DFT results

PBE+D3(BJ) run on rhombohedral antimony selenide, freestanding sheet, 1 layer finished: cleavage energy = 0.42 J/m2
r²SCAN+rVV10 run on Zn2STe (space group P-4m2) finished: volume = 23.6 Å³/atom
HSE06 run on monoclinic Hg2S3O10 (space group P2/c) finished: calculated least direct gap = 4.56 eV
SevenNet-l3i5 (machine-learned potential) run on rhombohedral zinc silicon nitride (ZnSiN2) (space group R-3m) finished: volume = 8.9 Å³/atom
HSE06 run on KNO3 (space group P63mc) finished: calculated band gap = 4.84 eV
PBEsol run on antifluorite Na2Se (space group Fm-3m) finished: electron effective mass = 0.23 m_e
r2SCAN run on trigonal Cs2Te·3H2O (space group P3m1) finished: density = 3.23 g/cm³, cohesive energy = 3.28 eV/atom
r2SCAN run on tetragonal vanadium iridium silicide V9Ir3Si4 (space group I-42m) finished: density = 9.23 g/cm³, cohesive energy = 5.73 eV/atom, states at Fermi level = 0.633 per eV per atom